Computed values

Sc₂SnS₄ (Cmcm, orthorhombic)
functional: r2SCAN
me* (DOS): 0.75 m_e
electron effective density of states (Nc) at 300 K: 1.6e+19 per cm³
energy difference between the first and second conduction bands: 0.01 eV
effective mass of holes: 0.54 m_e
valence band DOS mass: 0.59 m_e
effective density of states in the valence band at 300 K: 1.1e+19 per cm³